At the r2SCAN level, YBi3V4O16 (space group C222) shows an electron mass (along a) of 0.83 m_e and an electron mass (along b) of 6.9 m_e.
According to HISS, ordered Hg0.8Mg0.2S0.8Se0.2 (space group R3m) has a calculated band gap of 1.17 eV.
According to r2SCAN, Sc6GaAs2S3 (space group C2/m) has a shear modulus of 58.5 GPa, a Young's modulus of 144 GPa, a Poisson ratio of 0.23, a density of 4.21 g/cm³, a hydrostatic bulk modulus of 90.8 GPa and a universal anisotropy index of 0.53.
According to r2SCAN, Cu6Zn5Ge (space group P2/m) has an elastic constant (C46) of 1.7 GPa.